Calculated properties

| crystal | space group | case | functional | remark | result |
|---|---|---|---|---|---|
| cubic ordered VCoSi$_{0.25}$Ge$_{0.75}$ | P-43m | under 16 GPa | evGW0@PBEsol | - | theoretical band gap 1.0 eV |
| trigonal Ca$_{5}$Nb$_{4}$O$_{15}$ | P-3c1 | - | DFT (r2SCAN) | - | shear modulus 68 GPa; Young's modulus 177 GPa |
| TaNb2Al9 | Fmmm | - | DFT (PBEsol) | - | lowest optical phonon at the zone centre (negative if imaginary) 117.9 cm⁻¹ |
| tetragonal SnGeMoO$_{6}$ | P4$_{2}$nm | 300 K | DFT (r2SCAN) | - | cubic forces at classical thermal displacements percent of harmonic 13; four phonon percent of heat carrying phonons scattering 2; tunnelling percent of conductivity 6 |
| monoclinic Ca$_{2}$Ir$_{2}$Sb | C2/c | iridium-193 Mössbauer spectra | DFT (r2SCAN) | - | isomer shift against Ir metal (Ir) 1.08 mm/s |
| triclinic RbMn$_{6}$O$_{12}$ | P-1 | - | an independent-particle absorption spectrum (r2SCAN, shifted to HSE06's gap) | by direct transitions alone, 0.15 eV above the indirect gap | photon energy at which absorption reaches 1 per μm 1.63 eV |
| trigonal Ba$_{2}$NiCu$_{3}$Si$_{2}$ | P3m1 | - | DFT (r2SCAN) | - | mean Bader basin volume (Ba) 29.0 Å³; mean Bader basin volume (Ni) 16.6 Å³; mean Bader basin volume (Cu) 16.3 Å³; mean Bader basin volume (Si) 21.5 Å³ |
| Nd7ThRu8O24 | Pm | neutral O vacancy | DFT (r2SCAN) | 4f moments left out | change of the net moment by a vacancy 0.00 μB |
| tetragonal MnCuPo$_{2}$ | P4/nmm | - | DFT (r2SCAN) | - | density 7.77 g/cm³; cohesive energy 2.98 eV/atom; states at Fermi level 0.49 per eV per atom |
| CoPd2Pt | P4/mmm | - | DFT (r2SCAN) | - | magnetisation 0.61 T; spin polarisation at Fermi level -63 % |
| triclinic CsSnSe$_{3}$ | P-1 | - | r2SCAN+rVV10 shifted to the HSE06 gap | - | theoretical onset above band gap 0.36 eV; onset of direct absorption at 10 per μm 2.71 eV; direct absorption at 589 nm 0.00 per μm; efficiency of an ideal solar cell 0.5 μm thick by direct absorption 14.3 % |
| GaAs | - | arsenic-site sulfur adjacent to gallium-site boron ($\mathrm{S_{As}}$–$\mathrm{B_{Ga}}$) | hybrid DFT (HSE06) | shallow levels aren't counted | highest stable charge 1 e; lowest stable charge 0 e |
| rhombohedral YScAu$_{4}$Zn$_{2}$ | R-3m | - | DFT (r2SCAN) | - | width of hyperbolic range 0.00 eV; mean interband ε2 from 800 to 2500 nm 29 |
| monoclinic K$_{5}$PuO$_{6}$ | C2/m | - | DFT (r2SCAN) | - | hole mass (at 8° from a) 8.8 m_e; hole mass (along b) 9.1 m_e; hole mass (at 8° from the normal to the ab plane) 26 m_e |
| monoclinic Ba$_{2}$SiTe$_{4}$ | P2$_{1}$/m | - | r2SCAN+rVV10 | - | vibrational free energy (50 K) 19 meV/atom; vibrational free energy (100 K) 10 meV/atom; vibrational free energy (200 K) -22 meV/atom; vibrational free energy (298 K) -66 meV/atom; vibrational free energy (600 K) -245 meV/atom; vibrational free energy (1000 K) -541 meV/atom |
| LaRhAsN | P4/nmm | (102) surface, ending in half a plane of N over Rh | DFT (r2SCAN) | - | work function 3.8 eV |
| NbMoTe4 | C2/m | - | r2SCAN+rVV10 | - | states at the Fermi level per eV per atom of its element (Nb 4d) 0.70; states at the Fermi level per eV per atom of its element (Mo 4d) 0.75; states at the Fermi level per eV per atom of its element (Te 5s) 0.004; states at the Fermi level per eV per atom of its element (Te 5p) 0.22 |
| vacancy-ordered double perovskite Cs2TcCl6 | Fm-3m | - | r2SCAN+rVV10 | - | highest phonon frequency 344 cm-1; highest longitudinal phonon frequency at gamma 341 cm-1; mean phonon frequency 151 cm-1; Debye temperature of the mean phonon frequency 290 K; widest phonon gap 84 cm-1; zero point energy 28.1 meV/atom |
| tetragonal HfTiRuFe | P4mm | - | DFT (r2SCAN) | - | density 10.73 g/cm³; mean distance to the nearest neighbour 2.650 Å; lattice constant a 3.099 Å; lattice constant c 6.179 Å; mean distance from the Fe site to its 14 nearest neighbours 2.846 Å |
| tetragonal MgGa$_{2}$Se$_{4}$ | I-4 | free holes | HSE06+SOC | - | Seebeck coefficient at 900 K (doping 1e+18 per cm³) 727 μV/K; Seebeck coefficient at 900 K (doping 1e+19 per cm³) 529 μV/K; Seebeck coefficient at 900 K (doping 1e+20 per cm³) 333 μV/K; Seebeck coefficient at 900 K (doping 1e+21 per cm³) 155 μV/K |
| AgCu2PdCl6 | R-3 | - | hybrid DFT (HSE06) | - | theoretical band gap 0.0 eV |
| Hf2Pd2AlBi | I-42d, #122 | free carriers (electrons) | r2SCAN+SOC | The undoped crystal's own electrons and holes change the coefficient by 10 μV/K or more up to 10¹⁹ per cm³ at 600 K and up to 10²⁰ at 900 K, and the second set's often at heavier doping and lower temperature too. Those values hang on the gap, and on giving electrons and holes the same relaxation time. HSE06 gives these bands a gap of 0.56 eV | Seebeck coefficient at 600 K (doping 1e+18 per cm³) -231 μV/K; Seebeck coefficient at 600 K (doping 1e+19 per cm³) -379 μV/K; Seebeck coefficient at 600 K (doping 1e+20 per cm³) -221 μV/K; Seebeck coefficient at 600 K (doping 1e+21 per cm³) -86 μV/K |
| Ba2CrO3F | P4/nmm | - | r2SCAN+U | - | energy above hull 0.0 meV/atom; density 6.01 g/cm³ |
| trigonal ordered Ta$_{0.75}$Nb$_{0.25}$Mn$_{2}$ | P3m1 | - | DFT (r2SCAN) | - | formation energy -0.1 eV per atom |
| hexagonal InAlO$_{3}$ | P6$_{3}$/mmc | hydrogen interstitial defect ($\mathrm{H_{i}}$), under the most favorable growth conditions for the defect | r2SCAN with HSE06 band edges | - | formation energy with Fermi level at valence band top (charge +1) -1.33 eV; formation energy with Fermi level at valence band top (charge -1) 6.10 eV |
| Zr6MnAs2 | P-62m | - | DFT (r2SCAN) | - | largest spin moment within a sphere 2.75 μB |
| BaCaMgSbP | Cmc21 | O on Sb's site | hybrid DFT (HSE06) | - | transition level above valence band (+1/0) 1.27 eV; transition level below conduction band (+1/0) 0.03 eV |
| Mg2Zn3SeS4 | I-4m2 | Zn vacancy, site 2a at 0 0 0 | r2SCAN with HSE06 band edges | further charges may be stable | zero phonon line (electron capture at charge -1) 1.96 eV; relaxation energy (electron capture at charge -1) 0.52 eV; mean phonon energy (electron capture at charge -1) 26 meV; lower bound on the Huang Rhys factor (electron capture at charge -1) 19.9; classical barrier to nonradiative capture (electron capture at charge -1) 1.00 eV; emission peak if radiative (electron capture at charge -1) 1.44 eV |
| triclinic ZnVP$_{2}$O$_{7}$ | P-1 | - | hybrid DFT (HSE06) | - | theoretical least direct gap 3.01 eV |
| orthorhombic ZnSb | Pbca | holes | r2SCAN+SOC | The undoped crystal's own electrons and holes change the coefficient by 10 μV/K or more up to 10¹⁹ per cm³ at 600 K and up to 10¹⁹ at 900 K, and the second set's often at heavier doping and lower temperature too. Those values, of which some even have their sign reversed, hang on the gap, and on giving electrons and holes the same relaxation time. r2SCAN usually makes a gap too narrow. HSE06 gives these bands a gap of 0.57 eV | highest power factor over relaxation time (with a coefficient of at least 100 microvolt per K, 900 K) 20 ×10¹⁰ W/(m K² s) |
| monoclinic YMg$_{9}$Pd$_{3}$ | C2/m | - | DFT (r2SCAN) | - | states at the Fermi level per eV per atom of its element (Y 4d) 1.73; states at the Fermi level per eV per atom of its element (Pd 4d) 0.13 |
| Ru (10-10)/ML TiS$_{3}$ | - | - | r2SCAN+rVV10 | the sheet didn't stay whole | unrelaxed work of separation 4.084 J/m²; spacing 1.736 Å; work function of the contact 4.852 eV; change of vacuum level on adding the sheet 0.029 eV |